Simulation summary

- SrCa2Al4 in Immm: r2SCAN meta-GGA (remark: metallic, and in good metals electrons carry most of the heat) K/G 1.32, longitudinal speed of sound 5.49 km s⁻¹, shear-wave speed cs 3.37 km s⁻¹, average speed of sound 3.72 km s⁻¹, Debye characteristic temperature 368 K, amorphous limit of the lattice thermal conductivity 0.75 W/(m·K)
- C10H14ClNO3 in P21: r2SCAN+rVV10 K/G 2.89, longitudinal speed of sound 3.65 km s⁻¹, shear-wave speed cs 1.78 km s⁻¹, average speed of sound 1.99 km s⁻¹, Debye characteristic temperature 282 K, amorphous limit of the lattice thermal conductivity 0.91 W/(m·K)
- Y4SnAsTe2 in P2/m: r2SCAN+rVV10 (remark: metallic, and in good metals electrons carry most of the heat) K/G 1.58, longitudinal speed of sound 4.56 km s⁻¹, shear-wave speed cs 2.67 km s⁻¹, average speed of sound 2.96 km s⁻¹, Debye characteristic temperature 290 K, amorphous limit of the lattice thermal conductivity 0.59 W/(m·K)
- SrCa in P4/mmm: r2SCAN meta-GGA (remark: metallic, and in good metals electrons carry most of the heat) K/G 2.18, longitudinal speed of sound 3.29 km s⁻¹, shear-wave speed cs 1.76 km s⁻¹, average speed of sound 1.96 km s⁻¹, Debye characteristic temperature 159 K, amorphous limit of the lattice thermal conductivity 0.28 W/(m·K)
- BaSrMnCu2As2O2 in I4mm: r2SCAN meta-GGA (remark: metallic, and in good metals electrons carry most of the heat) K/G 1.58, longitudinal speed of sound 4.88 km s⁻¹, shear-wave speed cs 2.86 km s⁻¹, average speed of sound 3.17 km s⁻¹, Debye characteristic temperature 365 K, amorphous limit of the lattice thermal conductivity 0.88 W/(m·K)
- Cs2SeF6 in P-3m1: r2SCAN meta-GGA K/G 2.06, longitudinal speed of sound 3.00 km s⁻¹, shear-wave speed cs 1.63 km s⁻¹, average speed of sound 1.82 km s⁻¹, Debye characteristic temperature 203 K, amorphous limit of the lattice thermal conductivity 0.49 W/(m·K)
- Ti3CuN in Cmcm: r2SCAN meta-GGA (remark: metallic, and in good metals electrons carry most of the heat) K/G 1.85, longitudinal speed of sound 7.31 km s⁻¹, shear-wave speed cs 4.10 km s⁻¹, average speed of sound 4.56 km s⁻¹, Debye characteristic temperature 577 K, amorphous limit of the lattice thermal conductivity 1.6 W/(m·K)
- VCr2Si6 in C222: r2SCAN meta-GGA (remark: metallic, and in good metals electrons carry most of the heat) K/G 1.19, longitudinal speed of sound 9.28 km s⁻¹, shear-wave speed cs 5.84 km s⁻¹, average speed of sound 6.43 km s⁻¹, Debye characteristic temperature 839 K, amorphous limit of the lattice thermal conductivity 2.2 W/(m·K)
- Sr2GdRuO6 in P21/c: r2SCAN meta-GGA K/G 2.17, longitudinal speed of sound 6.12 km s⁻¹, shear-wave speed cs 3.27 km s⁻¹, average speed of sound 3.65 km s⁻¹, Debye characteristic temperature 452 K, amorphous limit of the lattice thermal conductivity 1.2 W/(m·K)
- BaSrGeO4 in P212121: r2SCAN meta-GGA K/G 1.82, longitudinal speed of sound 5.02 km s⁻¹, shear-wave speed cs 2.83 km s⁻¹, average speed of sound 3.14 km s⁻¹, Debye characteristic temperature 374 K, amorphous limit of the lattice thermal conductivity 0.95 W/(m·K)
- Hf3Se4 in C2/m: r2SCAN meta-GGA (remark: metallic, and in good metals electrons carry most of the heat) K/G 1.96, longitudinal speed of sound 3.96 km s⁻¹, shear-wave speed cs 2.18 km s⁻¹, average speed of sound 2.43 km s⁻¹, Debye characteristic temperature 258 K, amorphous limit of the lattice thermal conductivity 0.59 W/(m·K)
- Ca3CoNb2O9 in P21/c: r2SCAN+U K/G 2.04, longitudinal speed of sound 7.46 km s⁻¹, shear-wave speed cs 4.06 km s⁻¹, average speed of sound 4.53 km s⁻¹, Debye characteristic temperature 589 K, amorphous limit of the lattice thermal conductivity 1.7 W/(m·K)
- Mg3In4 in Cmmm: r2SCAN meta-GGA (remark: metallic, and in good metals electrons carry most of the heat) K/G 2.44, longitudinal speed of sound 3.64 km s⁻¹, shear-wave speed cs 1.87 km s⁻¹, average speed of sound 2.10 km s⁻¹, Debye characteristic temperature 219 K, amorphous limit of the lattice thermal conductivity 0.50 W/(m·K)
- Y3Mg3RhCu2 in P-62m: r2SCAN meta-GGA (remark: metallic, and in good metals electrons carry most of the heat) K/G 3.65, longitudinal speed of sound 4.33 km s⁻¹, shear-wave speed cs 1.94 km s⁻¹, average speed of sound 2.19 km s⁻¹, Debye characteristic temperature 235 K, amorphous limit of the lattice thermal conductivity 0.60 W/(m·K)
- YMgAg4Al2 in R-3m: r2SCAN meta-GGA (remark: metallic, and in good metals electrons carry most of the heat) K/G 2.82, longitudinal speed of sound 4.29 km s⁻¹, shear-wave speed cs 2.10 km s⁻¹, average speed of sound 2.36 km s⁻¹, Debye characteristic temperature 265 K, amorphous limit of the lattice thermal conductivity 0.67 W/(m·K)
- Zr5Ni2Al in I4/mmm: r2SCAN meta-GGA (remark: metallic, and in good metals electrons carry most of the heat) K/G 2.54, longitudinal speed of sound 5.07 km s⁻¹, shear-wave speed cs 2.57 km s⁻¹, average speed of sound 2.88 km s⁻¹, Debye characteristic temperature 324 K, amorphous limit of the lattice thermal conductivity 0.81 W/(m·K)
- SrCaGe2 in Pmc21: r2SCAN meta-GGA (remark: metallic, and in good metals electrons carry most of the heat) K/G 1.39, longitudinal speed of sound 4.63 km s⁻¹, shear-wave speed cs 2.81 km s⁻¹, average speed of sound 3.11 km s⁻¹, Debye characteristic temperature 309 K, amorphous limit of the lattice thermal conductivity 0.64 W/(m·K)
- Ta8Pt in Fmmm: r2SCAN meta-GGA (remark: metallic, and in good metals electrons carry most of the heat) K/G 3.13, longitudinal speed of sound 4.23 km s⁻¹, shear-wave speed cs 2.00 km s⁻¹, average speed of sound 2.25 km s⁻¹, Debye characteristic temperature 258 K, amorphous limit of the lattice thermal conductivity 0.68 W/(m·K)
- melilite-type Sr2MgSi2O7: r2SCAN meta-GGA K/G 1.98, longitudinal speed of sound 6.56 km s⁻¹, shear-wave speed cs 3.61 km s⁻¹, average speed of sound 4.02 km s⁻¹, Debye characteristic temperature 499 K, amorphous limit of the lattice thermal conductivity 1.3 W/(m·K)
- Zr5Al11 in P4mm: r2SCAN meta-GGA (remark: metallic, and in good metals electrons carry most of the heat) K/G 1.31, longitudinal speed of sound 7.06 km s⁻¹, shear-wave speed cs 4.35 km s⁻¹, average speed of sound 4.80 km s⁻¹, Debye characteristic temperature 548 K, amorphous limit of the lattice thermal conductivity 1.3 W/(m·K)
- Ti4Fe8GeSi3 in R-3m: r2SCAN meta-GGA K/G 1.49, longitudinal speed of sound 8.02 km s⁻¹, shear-wave speed cs 4.77 km s⁻¹, average speed of sound 5.29 km s⁻¹, Debye characteristic temperature 700 K, amorphous limit of the lattice thermal conductivity 1.9 W/(m·K)
- SmCo2Al8 in Pbam: r2SCAN meta-GGA (remark: metallic, and in good metals electrons carry most of the heat) K/G 1.47, longitudinal speed of sound 6.85 km s⁻¹, shear-wave speed cs 4.09 km s⁻¹, average speed of sound 4.53 km s⁻¹, Debye characteristic temperature 536 K, amorphous limit of the lattice thermal conductivity 1.3 W/(m·K)
- Ba2MgSeO6 in Fm-3m: r2SCAN meta-GGA K/G 1.63, longitudinal speed of sound 6.18 km s⁻¹, shear-wave speed cs 3.59 km s⁻¹, average speed of sound 3.99 km s⁻¹, Debye characteristic temperature 509 K, amorphous limit of the lattice thermal conductivity 1.4 W/(m·K)
- SrLa2InN in P4/mmm: r2SCAN+rVV10 (remark: metallic, and in good metals electrons carry most of the heat) K/G 1.50, longitudinal speed of sound 4.43 km s⁻¹, shear-wave speed cs 2.63 km s⁻¹, average speed of sound 2.91 km s⁻¹, Debye characteristic temperature 288 K, amorphous limit of the lattice thermal conductivity 0.59 W/(m·K)